First-principles data

r2SCAN+SOC gives YPd₃Ga₄ (P4/mmm, tetragonal) a volume of the conventional unit cell (8 atoms) of 144.7 Å³.
MACE-MPA-0 (machine-learned potential) gives Bi₂O₂S (Fmmm, orthorhombic) a volume of the conventional unit cell (20 atoms) of 357.7 Å³ and a volume per atom of 17.88 Å³.
DFT (PBE) predicts that ZrSi3Ge4 (P3m1) has a cell volume V (Z = 1) of 189.7 Å³.
HSE06 hybrid DFT predicts that Pb₃Zn₄S₇ (Cm, monoclinic) has a cell volume (28 atoms) of 709.5 Å³.
HSE06+D3 gives ottemannite Sn₂S₃ a unit cell volume (Z = 4) of 446.0 Å³.
DFT (PBE) gives NaLi₃TiSe₄ (P-43m, cubic) a cell volume (9 atoms) of 238.6 Å³.
WC gives Ti₂SiC (P4/mmm, tetragonal) a volume of the unit cell (Z = 1) of 52.06 Å³ and a volume per atom of 13.02 Å³.
EAM (force field) gives FePd2Ni4 (C2/m) a unit cell volume (Z = 2) of 171.7 Å³.
HSE06 hybrid DFT gives Ta₂CrWN₂ (P4mm, tetragonal) a unit cell volume (6 atoms) of 69.50 Å³.
DFT (PBEsol) predicts that Be₃HgTe₄ (P-43m, cubic) has a unit-cell volume of 199.8 Å³ and a number of formula units Z of 1.
PET-OMAD-S (machine-learned potential) predicts that WSiC₂ (I-42d, tetragonal) has a volume of the conventional unit cell (16 atoms) of 185.1 Å³.
PET-OMat-S (machine-learned potential) predicts that Cu4Al (C2/m) has a volume of the unit cell of 125.2 Å³, a number of formula units Z of 2 and a volume per atom of 12.52 Å³.
PET-OMat-S (machine-learned potential) predicts that Ga₅P₃As₂ (C2, monoclinic) has a cell volume V of 439.3 Å³ and a number of formula units Z of 2.
r2SCAN meta-GGA predicts that SrRhAg (Imma, orthorhombic) has a cell volume V (Z = 4) of 249.8 Å³.
DFT (PBEsol) gives GeTa₃C₃Sn (R3m, rhombohedral) a unit cell volume (hexagonal axes) of 384.7 Å³ and a number of formula units Z of 3.
r2SCAN meta-GGA gives EuGa2 (P6/mmm) a volume of the unit cell (3 atoms) of 71.28 Å³ and a volume per atom of 23.76 Å³.
PET-MAD-S 1.6 (machine-learned potential) predicts that Hg₃ZnS₄ (I-42m, tetragonal) has a unit cell volume (16 atoms) of 388.7 Å³.
r2SCAN meta-GGA gives Chevrel-phase BaMo₆Se₈ a volume of the conventional unit cell (hexagonal axes, Z = 3) of 1014 Å³.
PET-OMAD-S (machine-learned potential) gives AgCu₉ (P4/mmm, tetragonal) a unit cell volume (Z = 1) of 119.0 Å³ and a volume per atom of 11.90 Å³.
r2SCAN meta-GGA gives MgLi2SiS4 (I-42m) a volume of the conventional unit cell (Z = 2) of 318.4 Å³.
r2SCAN+U predicts that NiMnSbO₆ (P-31c, trigonal) has a cell volume V of 187.7 Å³ and a number of formula units Z of 2.
HSE06 hybrid DFT predicts that Zr3ScCo8Al4 (Pm-3m) (remark: doubtful) has a conventional cell volume of 238.2 Å³ and a number of formula units Z of 1.
DFT (PBE) gives SnGe (R-3m, rhombohedral) a conventional cell volume (hexagonal axes, 12 atoms) of 364.5 Å³ and a volume per atom of 30.38 Å³.
DFT (PBEsol) predicts that In₂GaPSb₂ (I-4m2, tetragonal) has a cell volume (12 atoms) of 352.4 Å³ and a volume per atom of 29.36 Å³.